DFT results

* YSc2 [Cmcm]: r²SCAN smallest scandium–scandium separation d$_{min}$ 3.38 Å, closest Y–Sc contact distance 3.38 Å
* Ti6GeC3 [P21/m]: r²SCAN closest Ti–C contact distance 2.06 Å, closest Ti–Ge contact distance 2.67 Å
* Sr2CaMg [Imm2]: r²SCAN closest Ca–Mg contact distance 3.40 Å, closest Sr–Mg contact distance 3.59 Å
* Ca$_{2}$AgNi$_{2}$V$_{3}$O$_{12}$ [I4$_{1}$/acd]: r2SCAN+U closest V–O contact distance 1.71 Å, closest Ni–O contact distance 2.06 Å, closest Ca–O contact distance 2.41 Å, closest Ag–O contact distance 2.51 Å